DFT results

compound; space group; theory; bulk modulus by the RPA [GPa]
YPt2Si2; P4/nmm; the RPA on the bulk modulus (on r2SCAN's orbitals); 168
Zr5TcZn4; P4/mmm; the RPA on the bulk modulus (on r2SCAN's orbitals); 124.9